[r²SCAN+rVV10] δ-Ni2Si(100) grown on rhombohedral Al4C3(0001): shortest film–substrate distance = 2.04 Å, interface dipole (ID) = 1.08 eV
[r2SCAN] CePtIn in #189: resistivity × MFP, worst axis = 29.0 ×10⁻¹⁶ Ω m², spin polarization of the current = -46 %
[r2SCAN] CaMg5 in #191: smallest magnesium–magnesium separation d_min = 3.03 Å, nearest-neighbour bond length d(Ca–Mg) = 3.50 Å
[r2SCAN] Ti2W5 in #12, [010] axis strained uniaxially by -0.8%: largest Ti–ligand distance in the first coordination shell = 3.212 Å, strain averaged over the two transverse directions = 0.252 %
[r²SCANh] Y27CN26 in #225: theoretical density = 5.82 g/cm³, energy relative to competing phases = 29 meV per atom
[r²SCAN+U] ScV2O6 in #8: MFP above which phonons contribute half of κL at 300 K from the Boltzmann transport equation with r²SCAN+U = 7.1 nm, four-phonon contribution to the total scattering rate of heat-carrying phonons at 300 K (BTE, r2SCAN+U) = 11.8 %, enhancement of lattice thermal conductivity by isotopic purification at 300 K (r2SCAN+U) = 0.17 %
[r²SCAN+rVV10] CaAgSbTe3 in #11: splitting of the top two valence bands = 0.03 eV
[r2SCAN] AgCuGeSe3 in Cc, at 300 K: median free path of the heat carriers = 52 nm, v_median of heat-carrying phonons = 1.8 km/s, median relaxation time τ of the heat carriers = 28 ps
[r2SCAN] K2LiAlH6 in #166, self-trapped electron (remark: no self-trapped carrier was found): self-trapping energy EST = 0.00 eV
[r²SCAN+rVV10 with HSE06 band edges] Nb2S9 in #2, Cl dopant on a S site, 2i site at (0.4, 0.09, 0.21): ZPL position for electron capture by a center of charge 0 = 1.35 eV, relaxation energy for electron capture in charge state 0 = 0.19 eV, average vibrational quantum for electron capture by a centre of charge 0 = 34 meV, S (Huang–Rhys, lower bound) for e⁻ capture at q = 0 = 5.5, classical electron capture barrier ΔEb (initial charge 0) = 1.84 eV, peak emission energy Eem for electron capture at charge 0 (if radiative) = 1.17 eV
[HSE06] ThPdPb in #216, neutral vacant Th site, relative to the pure elements, supercell of 24 atoms (remark: doubtful: it includes the strain energy of another functional's geometry): defect formation enthalpy ΔHf = 5.41 eV
[r2SCAN] Mg2RuH4 in #63, at a temperature of 300 K: lattice heat conductivity = 7.2 W/mK, lattice contribution to thermal conductivity in the isotopically pure limit = 7.3 W/mK, lattice thermal conductivity at a crystallite size of 100 nm = 4.9 W/mK, lattice thermal diffusivity αL = 3.1 mm²/s, heat capacity at constant volume (Cv) = 2.32 MJ/(m³ K)
[r2SCAN] AgCuCdSnTe4 in I-4, on the lattice of AgCuZnSnTe4: mean NN distance = 2.617 Å, average nearest-neighbor distance at the 4-coordinate Cd site = 2.801 Å
[r2SCAN] KVO2(SO4) in P212121: average on-site IFC (K) = 29 N/m, average on-site IFC (V) = 651 N/m, average on-site IFC (S) = 1221 N/m, average on-site IFC (O) = 335 N/m
[r²SCAN+rVV10] Sc9In3N2 in #164 (remark: the magnetic order is undecided): max. atomic moment = 0.17 Bohr magnetons, μ_0M_s = 0.11 T, magnitude of the spin polarization at the Fermi level = 37 %, E(lowest non-FM order) − E(FM) = 4 meV per magnetic atom
[r²SCAN+rVV10] Sr3TeS2 in #71: modulus of elasticity in shear = 30.1 GPa, elastic modulus = 74.1 GPa, Poisson's ratio (μ) = 0.23, theoretical density = 4.13 g/cm³, bulk modulus = 46.2 GPa, universal anisotropy factor AU = 0.67
[r²SCAN+rVV10] Pb7SnTe8 in #225: vibrational Helmholtz free energy at 50 K = 10 meV per atom, vibrational Helmholtz free energy at 100 K = -1 meV per atom, vibrational Helmholtz free energy at 200 K = -39 meV per atom, vibrational Helmholtz free energy at 298 K = -90 meV per atom, vibrational Helmholtz free energy at 600 K = -290 meV per atom, vibrational Helmholtz free energy at 1000 K = -616 meV per atom
[EAM (force field)] AgAl7 in #166 (remark: without LO-TO splitting): maximum zone-center phonon frequency (no LO-TO splitting) = 300 cm^-1
[r2SCAN] Ca2ScRuO6 in #14: largest local spin moment inside an integration sphere = 1.57 Bohr magnetons, average spin splitting within 1 eV below the valence band maximum = 0.021 eV, mean spin-splitting energy over the first 1 eV of the unoccupied bands = 0.014 eV, energy difference E_non-AM − EAM between the most stable non-altermagnetic and altermagnetic orders = -0.3 meV per magnetic atom
[r2SCAN] Ag3Au12Zn in #123: g(EF) = 0.27 per eV per atom
[r2SCAN] HfMoAg in #129: cell volume per atom = 17.8 A^3/atom
[r2SCAN] AgBiOSe in #129: electron density-of-states effective mass = 0.21 m_0, electron effective density of states (Nc) at 300 K = 2.4e+18 per cm³, energy of the next conduction band above the lowest one = 0.30 eV, mh* = 0.58 m_0, m*_DOS,h = 2.1 m_0, effective density of states in the valence band at 300 K = 7.6e+19 per cm³
[PBEsol] MnFe5GeGa in #38, [010] axis strained uniaxially by +0.5%: average DOS within approximately ±0.2 eV of the Fermi level = 0.851 states/eV per atom, spin polarization around the Fermi energy = 13.29 %, largest atomic spin magnetic moment = 2.166 Bohr magnetons, strain energy = 0.181 meV per atom, uniaxial tensile stress (negative in compression) = 1.010 GPa
[r2SCAN] YTlPbI6 in #149: heat of formation = -1.31 eV per atom
[r2SCAN] Mo2Fe3Si in #194: cell volume per atom = 12.7 A^3/atom
[r²SCAN shifted to the HSE06 gap] MgCdS2 in #12: theoretical energy difference ΔE (absorption onset minus band gap) = 1.26 eV, energy at which direct absorption first reaches 10 per micrometre = 4.17 eV, optical absorption coefficient for vertical transitions at a wavelength of 589 nm = 0.00 per μm, ideal solar cell efficiency η (thickness L = 0.5 μm, direct absorption) = 5.4 %
[r2SCAN] Zr2Rh4Pt2B in I4/mmm: N_4d(EF) of Zr in states/(eV·Zr atom) = 0.078, N_4d(EF) of Rh in states/(eV·Rh atom) = 0.86, N_5d(EF) of Pt in states/(eV·Pt atom) = 0.55, N_2p(EF) of B in states/(eV·B atom) = 0.066
[r2SCAN] Sc6C2O2N in #12: N 2p orbital occupancy per atom = 4.2, occupied N 2p band center relative to the Fermi level = -4.02 eV
[r2SCAN] Ca(HF2)F in Cmce: energy above hull (E_hull) = 20 meV per atom, cohesive energy Ec = 4.62 eV per atom, theoretical density = 3.07 g/cm³
[r2SCAN] (0001)-oriented LiMgTi2TaC2O3 surface in #156: surface energy γ = 1.01 J/m²
[r²SCAN + spin-orbit coupling] LaAsS in #62 (remark: The undoped crystal's own electrons and holes change the coefficient by 10 μV/K or more up to 10¹⁸ per cm³ at 300 K, up to 10¹⁹ at 600 K and up to 10²⁰ at 900 K, and the second set's often at heavier doping and lower temperature too. Those values, of which some even have their sign reversed, hang on the gap, and on giving electrons and holes the same relaxation time. r2SCAN usually makes a gap too narrow. HSE06 gives these bands a gap of 0.10 eV): undoped c-axis Seebeck coefficient at 300 K = 33 μV K⁻¹, undoped c-axis Seebeck coefficient at 600 K = 28 μV K⁻¹, undoped c-axis Seebeck coefficient at 900 K = 4 μV K⁻¹
[r2SCAN] LaZnSi in #119: average DOS within approximately ±0.2 eV of the Fermi level = 0.576 states/eV per atom